DFT results

a-Cu-W-B (15 at.% W and 14 at.% B, balance Cu) was studied in r2SCAN (remark: a learned potential made the glass), where its mass per unit volume equals 10.540 g/cm^3, its mean coordination number equals 11.88, its bond length averaged over all bonds equals 2.525 Å and its energy of formation equals 0.192 eV atom⁻¹.
amorphous Si63B30P7 oxide was studied in r2SCAN+rVV10 (remark: a learned potential made the glass), where its mass per unit volume equals 2.220 g/cm^3, its modulus of elasticity in tension equals 51.664 GPa, its average coordination number of the cations equals 3.705, its bond length averaged over all bonds equals 1.554 Å and its energy of formation equals -2.788 eV atom⁻¹.
Within r2SCAN+U, SrLaMn2O6 [I-42m] is found to have a crystal density of 6.24 g/cm^3. When La0.5Sr0.5MnO3 (alloy, rhombohedral perovskite, R-3c) is measured, the density is 6.24 g/cm³ (powder XRD Rietveld).
non-crystalline niobium gallium oxide (Nb0.55Ga0.45O2.05) was studied in r2SCAN+rVV10 (remark: a learned potential made the glass), where its mass per unit volume equals 4.290 g/cm^3, its modulus of elasticity in tension equals 67.234 GPa, its average coordination number of the cations equals 5.031, its bond length averaged over all bonds equals 1.923 Å and its energy of formation equals -2.510 eV atom⁻¹.
Within r2SCAN, Ta4V5 [I4/mmm] is found to have a crystal density of 11.68 g/cm^3, a mean NN distance of 2.637 Å, an a of 9.448 Å, a cell parameter along the c axis of 3.117 Å and a mean bond length between the V site and its 8 nearest neighbours of 2.685 Å.
Within r2SCAN+U, Cu3Nb7O19 [P21] is found to have a crystal density of 5.52 g/cm^3 and a decomposition energy (negative if stable) of 22 meV per atom.
BaTi2O5 [C2] was studied in r2SCAN, where its crystal density equals 5.09 g/cm^3, its decomposition energy (negative if stable) equals 5 meV per atom and its E_coh equals 6.59 eV atom⁻¹. Measurements on it find a density of 5.2 g/cm³ (monoclinic, single crystal).
Within r2SCAN, YbPdSn2 [Cmcm] is found to have a crystal density of 9.48 g/cm^3, a decomposition energy (negative if stable) of -2 meV per atom, an E_coh of 3.86 eV atom⁻¹ and an electronic density of states at the Fermi level N(EF) of 0.50 per eV per atom.
amorphous Ge13Sb5Se82 was studied in r2SCAN+rVV10 (remark: a learned potential made the glass), where its volumetric mass density equals 4.36 g/cm^3.
Within r2SCAN, a-Co-B-Ga (19 at.% B and 9 at.% Ga, balance Co) (remark: a learned potential made the glass) is found to have a mass per unit volume of 8.338 g/cm^3, a mean coordination number of 12.09, a bond length averaged over all bonds of 2.426 Å and an energy of formation of 0.017 eV atom⁻¹.
Within r2SCAN, Ag5Pt [Pmmm] is found to have a crystal density of 12.07 g/cm^3, a mean NN distance of 2.842 Å and an avg. distance from Pt to its 12 NNs of 2.862 Å.
Sn4SSe3 [Pmmm] was studied in r2SCAN, where its crystal density equals 5.834 g/cm^3, its mean NN distance equals 2.958 Å, its a equals 4.206 Å, its b equals 5.981 Å, its cell parameter along the c axis equals 8.415 Å and its mean bond length between the Sn site and its 6 nearest neighbours equals 2.980 Å.